At the r2SCAN+rVV10 level, BiInS3 (Ama2, No. 40) shows an E_hull of 69 meV per atom, an E_coh of 3.44 eV/atom, a density of 5.55 g/cm³ and a DFT+SOC formation energy of -0.489 eV/atom.

According to DFT-r2SCAN, CdCl4Cu2 (P-42m, No. 111) has an E_hull of 68 meV per atom, an E_coh of 2.88 eV/atom and a density of 3.87 g/cm³.

According to DFT-r2SCAN, AcSbF8 (P21/m) has an E_hull of 0.0 meV per atom, an E_coh of 4.60 eV/atom, a density of 5.06 g/cm³ and a DFT+SOC formation energy of -3.279 eV/atom.

At the DFT-r2SCAN level, CsK2Mg2F7 (I4/mmm) shows an E_hull of 42 meV per atom, an E_coh of 4.41 eV/atom and a density of 3.65 g/cm³.